| Crystal | Space group | Method | Result |
|---|---|---|---|
| orthorhombic Pd8InGe2 | Immm | r2SCAN | interband ε2 (0.5 eV) 41; interband ε2 (0.75 eV) 44; interband ε2 (1 eV) 39; interband ε2 (1.25 eV) 38; interband ε2 (1.5 eV) 28; interband ε2 (2 eV) 20 |
| tetragonal Hf2MoGa | P4/mmm | r2SCAN | interband ε2 (0.5 eV) 44; interband ε2 (0.75 eV) 26; interband ε2 (1 eV) 20; interband ε2 (1.25 eV) 17; interband ε2 (1.5 eV) 18; interband ε2 (2 eV) 24 |
| orthorhombic Mn3Co3Ga2 | Pmmm | r2SCAN | interband ε2 (3 eV) 14; interband ε2 (5 eV) 7.6 |
| tetragonal ordered Sr0.5Ca0.5Pd | P4/mmm | r2SCAN | interband ε2 (0.5 eV) 37; interband ε2 (0.75 eV) 35; interband ε2 (1 eV) 40; interband ε2 (1.25 eV) 36; interband ε2 (1.5 eV) 23; interband ε2 (2 eV) 9.8 |
| LaAu2AlSi | P4/nmm | r2SCAN | interband ε2 (0.5 eV) 49; interband ε2 (0.75 eV) 30; interband ε2 (1 eV) 21; interband ε2 (1.25 eV) 14; interband ε2 (1.5 eV) 11; interband ε2 (2 eV) 14 |
| ScNiAl3 | Pnma | r2SCAN | interband ε2 (0.5 eV) 76; interband ε2 (0.75 eV) 41; interband ε2 (1 eV) 32; interband ε2 (1.25 eV) 27; interband ε2 (1.5 eV) 26; interband ε2 (2 eV) 18 |
| tetragonal Y2Cu3Zn4Al | P-4m2 | r2SCAN | interband ε2 (3 eV) 7.5; interband ε2 (5 eV) 6.9 |
| tetragonal ordered CaIn0.5Ga1.5Al2 | P-4m2 | r2SCAN | interband ε2 (0.5 eV) 35; interband ε2 (0.75 eV) 23; interband ε2 (1 eV) 20; interband ε2 (1.25 eV) 20; interband ε2 (1.5 eV) 22; interband ε2 (2 eV) 32 |